Simulation summary

Within r²SCAN+rVV10 with HSE06 band edges, Te_Bi in BaMg2Bi2 (space group #164) is found to have a transition level ε(+1/0) measured from the VBM of 1.12 eV and a donor ionization energy (+1/0) of 0.00 eV.

ZrNb2Mo (space group #71) was studied in r2SCAN, where its CIELAB lightness L* equals 80, its CIE a* equals 1, its b* (CIELAB color) equals 3 and its CIELAB chroma equals 3.

LaIrGa3 (space group #107) was studied in AM05, where its formation enthalpy equals -0.67 eV atom⁻¹.

SiGe(110) covered by Hf2Cu was studied in r2SCAN, where its interface energy E_int equals -0.07 J m-2.